| compound | space group | system | functional | remark | result |
|---|---|---|---|---|---|
| La2W3O12 | C2/c | at 300 K | r²SCAN | - | cubic forces at classical thermal displacements percent of harmonic 14; four phonon percent of heat carrying phonons scattering 10; tunnelling percent of conductivity 21 |
| Ni5Ge | Cmmm | on the lattice of Ni5Si | r²SCAN | - | lowest optical phonon at the zone centre (negative if imaginary) 182.0 cm⁻¹ |
| ordered K₁.₅Na₀.₅Te | #72 | - | r2SCAN+rVV10 shifted to the HSE06 gap | - | refractive index at long wavelengths 2.01; electronic permittivity 4.02; refractive index at 589 nm 2.15; birefringence at long wavelengths 0.023; birefringence at 589 nm 0.024; Abbe number 8.4 |
| Zn₂InTaN₄ | #31 | T/K = 600 | r²SCAN | - | lattice thermal conductivity 14 W/(m K); isotopically pure lattice thermal conductivity 15 W/(m K); lattice thermal conductivity in 100 nm grains 7.9 W/(m K); lattice thermal diffusivity 5.0 mm²/s; isochoric heat capacity 2.89 MJ/(m³ K); heat capacity weighted anharmonic linewidth percent of frequency 1.4 |
| LaSbOTe2 | P4/nmm | - | r2SCAN+rVV10 | - | states at the Fermi level per eV per atom of its element (La 5d) 0.004; states at the Fermi level per eV per atom of its element (La 4f) 0.001; states at the Fermi level per eV per atom of its element (Sb 5s) 0.007; states at the Fermi level per eV per atom of its element (Sb 5p) 0.032; states at the Fermi level per eV per atom of its element (O 2p) 0.001; states at the Fermi level per eV per atom of its element (Te 5s) 0.001 |
| LaRuIrSi₂ | #119 | - | r²SCAN | - | bulk modulus 141 GPa |
| K₂AgCaCl₅ | #36 | - | r2SCAN+rVV10 | - | electron density of states mass 0.48 m_e; effective density of conduction states at 300 K 8.4e+18 per cm³; distance to the next conduction band 0.67 eV; hole mass 3.4 m_e; hole density of states mass 4.3 m_e; effective density of valence states at 300 K 2.2e+20 per cm³ |
| PdAu₂Sn₃ | #167 | - | r²SCAN | - | mean Bader basin volume (Pd) 20.2 Å³; mean Bader basin volume (Au) 23.3 Å³; mean Bader basin volume (Sn) 21.4 Å³ |
| amorphous Sr₀.₃₆B₀.₃₅Si₀.₂₉O₁.₃₅₈N₀.₀₇₁ | - | - | r2SCAN+rVV10 | a learned potential made the glass | mean bond length 2.103 Å; formation energy -2.891 eV/atom |
| Si(110)/CuInS₂(110) stack | - | - | r2SCAN+rVV10 | this method missed its lab check | conduction offset (film less substrate) 0.47 eV |
| AuP10 | P-1 | - | r2SCAN+rVV10 | - | hole density of states mass 3.8 m_e; effective density of valence states at 300 K 1.9e+20 per cm³; distance to the next valence band 0.15 eV |
| Mn3WO6 | R-3 | (10-10) surface | r2SCAN+U+rVV10 | - | surface energy 1.26 J/m² |
| Fe₃Ni₃C₂ | #150 | m/n superlattice, m = 1, n = 1 | SevenNet-l3i5 (machine-learned potential) | - | energy of formation 0.01 eV per atom |
| HgCdS2 | Pna21 | - | HSE06+SOC | - | undoped carriers of each sign (900 K) 8.6e+15 per cm³ |
| ordered BaSi₀.₂₅Ge₀.₇₅ | #8 | uniaxial strain ε = -1.6% along [010] | MACE-MPA-0 (machine-learned potential) | - | energy relative to the unstrained cell 1.226 meV/atom; uniaxial stress, positive in tension -0.753 GPa |
| Sc₁₂Fe₆In | #204 | - | r²SCAN | - | field gradient Vzz (Sc) -2.72 ×10²¹ V/m²; field gradient's asymmetry (Sc) 0.10; quadrupole coupling size (Sc) 14.5 MHz; highest NQR line (Sc) 3.09 MHz; field gradient Vzz (Fe) -5.27 ×10²¹ V/m²; field gradient's asymmetry (Fe) 0.37 |
| Ba₅Zr₂N₆ | #2 | - | r²SCAN | - | elastic constant (C45) 4.1 GPa; elastic constant (C46) -6.5 GPa; elastic constant (C56) -2.4 GPa |
| Sc(TeO₃)F | #52 | chlorine replacing oxygen (Cl(O)), 8e (0.05, 0.16, 0.35) | r2SCAN with HSE06 band edges | - | transition level above valence band (+1/0) 2.77 eV; transition level below conduction band (+1/0) 1.82 eV; transition level above valence band (0/-1) 2.86 eV; transition level below conduction band (0/-1) 1.73 eV |
| Nb4SnB2As | P-6m2 | - | r²SCAN | - | mean Bader charge (Nb) 1.23 e; mean Bader charge (Sn) -0.63 e; mean Bader charge (B) -1.61 e; mean Bader charge (As) -1.08 e |
| BaAu₂SnSe₃S | #1 | - | r2SCAN+rVV10 | - | elastic constant (C11) 45.9 GPa; elastic constant (C12) 23.5 GPa; elastic constant (C13) 26.5 GPa; elastic constant (C22) 47.0 GPa; elastic constant (C23) 28.4 GPa; elastic constant (C33) 53.7 GPa |
| Ba₂V₄Te₃O₁₈ | #15 | - | r²SCAN | - | electron density of states mass 9.3 m_e; effective density of conduction states at 300 K 7.2e+20 per cm³; distance to the next conduction band 0.00 eV; hole mass 9.5 m_e; hole density of states mass 10 m_e; effective density of valence states at 300 K 8.5e+20 per cm³ |
| Ta₂Co₃Au₂ | #166 | - | HISS | - | calculated band gap 0.00 eV |
| Na₂Al₂SnS₆ | #12 | - | r²SCAN | - | electrons per atom (filled shells, Al 3p) 1.7; electrons per atom (filled shells, Sn 5s) 1.1; band centre from the valence band top (filled shells, Sn 5s) -7.53 eV; electrons per atom (filled shells, Sn 5p) 2.0; electrons per atom (filled shells, S 3p) 4.8; band centre from the valence band top (filled shells, S 3p) -1.98 eV |
| Rb2VCl2Br4 | I4/mmm | spins parallel | r²SCAN | - | volume 30.7 Å³ per atom |